crystal & space group & case & theory & logarithmic mean energy of the phonons that couple in r2SCAN, with any correction for spin-orbit coupling [meV] & London penetration depth without defects in r2SCAN, with any correction for spin-orbit coupling [nm] & coherence length without defects in r2SCAN, with any correction for spin-orbit coupling [nm] & spread of the superconducting gap over the Fermi surface in r2SCAN, with any correction for spin-orbit coupling [%] & product of λ and the phonons' mean square energy in r2SCAN, with any correction for spin-orbit coupling [meV²] \\
\hline
KC6 & No. 191 & spin-orbit: if heavy & r2SCAN & 45.9 & 50 & 86 & 58 & 6551 \\